intermetallic W<sub>5</sub>AuBi (P-4m2) by DFT-r2SCAN → total spin moment 0.00 μB per formula unit
intermetallic Mn<sub>2</sub>CuSn (Ama2) by DFT (LDA) (remark: another spin order may be lower) → total magnetic moment 3.97 μB/formula unit
CsTlRuF6 (F-43m) by AM05 (remark: another spin order may be lower) → magnetic moment 2.00 μB/formula unit
TlPbCoCl<sub>5</sub> (thallium lead cobalt chloride) (C2/c) by r2SCAN+U+rVV10 → total magnetic moment per formula unit 0.00 μB
Mn<sub>3</sub>Ni<sub>4</sub>Sb<sub>3</sub> (manganese nickel antimonide) (P3m1) by DFT-r2SCAN → net moment 12.63 μB/formula unit
Cu4MnTe4 (P-3m1) by r2SCAN+rVV10 → total magnetic moment 0.00 μB per formula unit
Ba2RhN2 (I4/mmm) by DFT-r2SCAN → total spin moment 1.0 μB/formula unit
TlCuO (thallium copper oxide) (P2<sub>1</sub>/m) by DFT-HSE06 → net moment 0.00 μB/formula unit